Computed values

Crystal  Symmetry  Functional  Calculated band-gap energy [eV]
BiAs3  R-3m  HSE06 with spin-orbit coupling  0.00